Electrons in MgZnO2 (Pmc21) was studied in r2SCAN with spin–orbit coupling, where its Seebeck coefficient (1e+18 cm⁻³ doping, 300 K) equals -341 μV K⁻¹, its Seebeck coefficient (1e+19 cm⁻³ doping, 300 K) equals -158 μV K⁻¹ and its Seebeck coefficient (1e+20 cm⁻³ doping, 300 K) equals -44 μV K⁻¹.

Within HSE06 with spin–orbit coupling, mobile electrons in Ag2HgGeTe2Se2 (C2) is found to have a Seebeck coefficient (1e+18 cm⁻³ doping, 300 K) of -199 μV K⁻¹, a Seebeck coefficient (1e+19 cm⁻³ doping, 300 K) of -68 μV K⁻¹ and a Seebeck coefficient (1e+20 cm⁻³ doping, 300 K) of -52 μV K⁻¹.

Within r2SCAN with spin–orbit coupling, mobile electrons in Rb2Be2Si2O7 (Pnn2) is found to have a Seebeck coefficient (1e+18 cm⁻³ doping, 300 K) of -404 μV K⁻¹, a Seebeck coefficient (1e+19 cm⁻³ doping, 300 K) of -213 μV K⁻¹ and a Seebeck coefficient (1e+20 cm⁻³ doping, 300 K) of -68 μV K⁻¹.

Within r2SCAN with spin–orbit coupling, mobile electrons in RuGa3 (P42/mnm) (remark: The undoped crystal's own electrons and holes change the coefficient by 10 μV/K or more up to 10¹⁸ per cm³ at 600 K and up to 10²⁰ at 900 K, and the second set's often at heavier doping and lower temperature too. Those values, of which some even have their sign reversed, hang on the gap, and on giving electrons and holes the same relaxation time. HSE06 gives these bands a gap of 0.80 eV) is found to have a Seebeck coefficient (1e+18 cm⁻³ doping, 300 K) of -525 μV K⁻¹, a Seebeck coefficient (1e+19 cm⁻³ doping, 300 K) of -330 μV K⁻¹, a Seebeck coefficient (1e+20 cm⁻³ doping, 300 K) of -163 μV K⁻¹ and a Seebeck coefficient (1e+21 cm⁻³ doping, 300 K) of -92 μV K⁻¹.

Electrons in CaTe3O8 (C2/c) was studied in r2SCAN with spin–orbit coupling, where its Seebeck coefficient (1e+18 cm⁻³ doping, 300 K) equals -442 μV K⁻¹, its Seebeck coefficient (1e+19 cm⁻³ doping, 300 K) equals -255 μV K⁻¹, its Seebeck coefficient (1e+20 cm⁻³ doping, 300 K) equals -142 μV K⁻¹ and its Seebeck coefficient (1e+21 cm⁻³ doping, 300 K) equals -69 μV K⁻¹.

Within r2SCAN with spin–orbit coupling, valence-band holes in CaAl2Si2-type BaMg2As2 (P-3m1) is found to have a Seebeck coefficient (1e+18 cm⁻³ doping, 300 K) of 492 μV K⁻¹, a Seebeck coefficient (1e+19 cm⁻³ doping, 300 K) of 301 μV K⁻¹, a Seebeck coefficient (1e+20 cm⁻³ doping, 300 K) of 137 μV K⁻¹ and a Seebeck coefficient (1e+21 cm⁻³ doping, 300 K) of 50 μV K⁻¹.

Valence-band holes in BaTe2 (Pnma) was studied in r2SCAN with spin–orbit coupling (remark: The undoped crystal's own electrons and holes change the coefficient by 10 μV/K or more up to 10¹⁸ per cm³ at 600 K and up to 10¹⁹ at 900 K, and the second set's often at heavier doping and lower temperature too. Those values, of which some even have their sign reversed, hang on the gap, and on giving electrons and holes the same relaxation time. r2SCAN usually makes a gap too narrow. HSE06 gives these bands a gap of 0.76 eV), where its Seebeck coefficient (1e+18 cm⁻³ doping, 300 K) equals 559 μV K⁻¹, its Seebeck coefficient (1e+19 cm⁻³ doping, 300 K) equals 362 μV K⁻¹, its Seebeck coefficient (1e+20 cm⁻³ doping, 300 K) equals 178 μV K⁻¹ and its Seebeck coefficient (1e+21 cm⁻³ doping, 300 K) equals 40 μV K⁻¹.

Valence-band holes in MgBeS2 (Cm) was studied in HSE06 with spin–orbit coupling, where its Seebeck coefficient (1e+18 cm⁻³ doping, 300 K) equals 555 μV K⁻¹, its Seebeck coefficient (1e+19 cm⁻³ doping, 300 K) equals 359 μV K⁻¹, its Seebeck coefficient (1e+20 cm⁻³ doping, 300 K) equals 176 μV K⁻¹ and its Seebeck coefficient (1e+21 cm⁻³ doping, 300 K) equals 62 μV K⁻¹.

Within HSE06 with spin–orbit coupling, electrons in NaAl(CO3)(OH)2 (Imma) is found to have a Seebeck coefficient (1e+18 cm⁻³ doping, 300 K) of -419 μV K⁻¹, a Seebeck coefficient (1e+19 cm⁻³ doping, 300 K) of -227 μV K⁻¹, a Seebeck coefficient (1e+20 cm⁻³ doping, 300 K) of -78 μV K⁻¹ and a Seebeck coefficient (1e+21 cm⁻³ doping, 300 K) of -31 μV K⁻¹.

Within HSE06 with spin–orbit coupling, mobile electrons in K2Sn(NH2)6 (R-3) is found to have a Seebeck coefficient (1e+18 cm⁻³ doping, 300 K) of -392 μV K⁻¹, a Seebeck coefficient (1e+19 cm⁻³ doping, 300 K) of -202 μV K⁻¹ and a Seebeck coefficient (1e+20 cm⁻³ doping, 300 K) of -63 μV K⁻¹.

Within HSE06 with spin–orbit coupling, valence-band holes in CaGaAlSe4 (P4/nbm) is found to have a Seebeck coefficient (1e+18 cm⁻³ doping, 300 K) of 585 μV K⁻¹, a Seebeck coefficient (1e+19 cm⁻³ doping, 300 K) of 387 μV K⁻¹, a Seebeck coefficient (1e+20 cm⁻³ doping, 300 K) of 198 μV K⁻¹ and a Seebeck coefficient (1e+21 cm⁻³ doping, 300 K) of 53 μV K⁻¹.

Electrons in WO(P2O7) (Pnma) was studied in HSE06 with spin–orbit coupling, where its Seebeck coefficient (1e+18 cm⁻³ doping, 300 K) equals -708 μV K⁻¹, its Seebeck coefficient (1e+19 cm⁻³ doping, 300 K) equals -510 μV K⁻¹, its Seebeck coefficient (1e+20 cm⁻³ doping, 300 K) equals -313 μV K⁻¹ and its Seebeck coefficient (1e+21 cm⁻³ doping, 300 K) equals -121 μV K⁻¹.

Valence-band holes in Zn3InAlSe6 (R3) was studied in r2SCAN with spin–orbit coupling, where its Seebeck coefficient (1e+18 cm⁻³ doping, 300 K) equals 491 μV K⁻¹, its Seebeck coefficient (1e+19 cm⁻³ doping, 300 K) equals 297 μV K⁻¹, its Seebeck coefficient (1e+20 cm⁻³ doping, 300 K) equals 130 μV K⁻¹ and its Seebeck coefficient (1e+21 cm⁻³ doping, 300 K) equals 45 μV K⁻¹.

Within HSE06 with spin–orbit coupling, valence-band holes in RuC4O4 (Ibam) is found to have a Seebeck coefficient (1e+18 cm⁻³ doping, 300 K) of 674 μV K⁻¹, a Seebeck coefficient (1e+19 cm⁻³ doping, 300 K) of 476 μV K⁻¹, a Seebeck coefficient (1e+20 cm⁻³ doping, 300 K) of 278 μV K⁻¹ and a Seebeck coefficient (1e+21 cm⁻³ doping, 300 K) of 87 μV K⁻¹.

Holes in SrZr(AsO4)2 (C2/m) was studied in r2SCAN with spin–orbit coupling, where its Seebeck coefficient (1e+18 cm⁻³ doping, 300 K) equals 752 μV K⁻¹, its Seebeck coefficient (1e+19 cm⁻³ doping, 300 K) equals 553 μV K⁻¹, its Seebeck coefficient (1e+20 cm⁻³ doping, 300 K) equals 356 μV K⁻¹ and its Seebeck coefficient (1e+21 cm⁻³ doping, 300 K) equals 159 μV K⁻¹.

Within r2SCAN with spin–orbit coupling, valence-band holes in TlDyTe2 (R-3m) (remark: The undoped crystal's own electrons and holes change the coefficient by 10 μV/K or more up to 10¹⁸ per cm³ at 900 K, and the second set's often at heavier doping and lower temperature too. Those values hang on the gap, and on giving electrons and holes the same relaxation time. r2SCAN usually makes a gap too narrow. In the DFT code and without spin-orbit coupling, HSE06 gives these bands a gap of 0.95 eV) is found to have a Seebeck coefficient (1e+18 cm⁻³ doping, 300 K) of 286 μV K⁻¹, a Seebeck coefficient (1e+19 cm⁻³ doping, 300 K) of 116 μV K⁻¹ and a Seebeck coefficient (1e+20 cm⁻³ doping, 300 K) of 34 μV K⁻¹.

Within HSE06 with spin–orbit coupling, electrons in SnP2S6 (R3) is found to have a Seebeck coefficient (1e+18 cm⁻³ doping, 300 K) of -402 μV K⁻¹, a Seebeck coefficient (1e+19 cm⁻³ doping, 300 K) of -214 μV K⁻¹, a Seebeck coefficient (1e+20 cm⁻³ doping, 300 K) of -102 μV K⁻¹ and a Seebeck coefficient (1e+21 cm⁻³ doping, 300 K) of -71 μV K⁻¹.

Valence-band holes in MgZn2Te3 (Cc) was studied in r2SCAN with spin–orbit coupling, where its Seebeck coefficient (1e+18 cm⁻³ doping, 300 K) equals 484 μV K⁻¹, its Seebeck coefficient (1e+19 cm⁻³ doping, 300 K) equals 290 μV K⁻¹, its Seebeck coefficient (1e+20 cm⁻³ doping, 300 K) equals 120 μV K⁻¹ and its Seebeck coefficient (1e+21 cm⁻³ doping, 300 K) equals 35 μV K⁻¹.

Valence-band holes in PbSn3Te4 (Pm-3m) was studied in HSE06 with spin–orbit coupling, where its Seebeck coefficient (1e+18 cm⁻³ doping, 300 K) equals -11 μV K⁻¹, its Seebeck coefficient (1e+19 cm⁻³ doping, 300 K) equals 34 μV K⁻¹, its Seebeck coefficient (1e+20 cm⁻³ doping, 300 K) equals 60 μV K⁻¹ and its Seebeck coefficient (1e+21 cm⁻³ doping, 300 K) equals 36 μV K⁻¹.

Within HSE06 with spin–orbit coupling, mobile electrons in Ca3SiO (Imma) is found to have a Seebeck coefficient (1e+18 cm⁻³ doping, 300 K) of -359 μV K⁻¹, a Seebeck coefficient (1e+19 cm⁻³ doping, 300 K) of -175 μV K⁻¹ and a Seebeck coefficient (1e+20 cm⁻³ doping, 300 K) of -56 μV K⁻¹.

Within HSE06 with spin–orbit coupling, mobile electrons in perovskite KZnF3 (Pm-3m) is found to have a Seebeck coefficient (1e+18 cm⁻³ doping, 300 K) of -394 μV K⁻¹, a Seebeck coefficient (1e+19 cm⁻³ doping, 300 K) of -204 μV K⁻¹ and a Seebeck coefficient (1e+20 cm⁻³ doping, 300 K) of -63 μV K⁻¹.

Within r2SCAN with spin–orbit coupling, valence-band holes in Ta3Ga2 (P4/mbm) (remark: The undoped crystal's own electrons and holes change the coefficient by 10 μV/K or more up to 10²¹ per cm³ at 300 K, up to 10²¹ at 600 K and up to 10²¹ at 900 K, and the second set's often at heavier doping and lower temperature too. Those values hang on the overlap, and on giving electrons and holes the same relaxation time. HSE06 gives these bands no gap) is found to have a Seebeck coefficient (1e+18 cm⁻³ doping, 300 K) of 8 μV K⁻¹, a Seebeck coefficient (1e+19 cm⁻³ doping, 300 K) of 8 μV K⁻¹, a Seebeck coefficient (1e+20 cm⁻³ doping, 300 K) of 8 μV K⁻¹ and a Seebeck coefficient (1e+21 cm⁻³ doping, 300 K) of 7 μV K⁻¹.

Within r2SCAN with spin–orbit coupling, mobile electrons in NaMgF3 (Pnma) is found to have a Seebeck coefficient (1e+18 cm⁻³ doping, 300 K) of -416 μV K⁻¹, a Seebeck coefficient (1e+19 cm⁻³ doping, 300 K) of -225 μV K⁻¹ and a Seebeck coefficient (1e+20 cm⁻³ doping, 300 K) of -74 μV K⁻¹.

Electrons in Sr2LaBiO6 (P21/c) was studied in r2SCAN with spin–orbit coupling, where its Seebeck coefficient (1e+18 cm⁻³ doping, 300 K) equals -439 μV K⁻¹, its Seebeck coefficient (1e+19 cm⁻³ doping, 300 K) equals -248 μV K⁻¹, its Seebeck coefficient (1e+20 cm⁻³ doping, 300 K) equals -110 μV K⁻¹ and its Seebeck coefficient (1e+21 cm⁻³ doping, 300 K) equals -47 μV K⁻¹.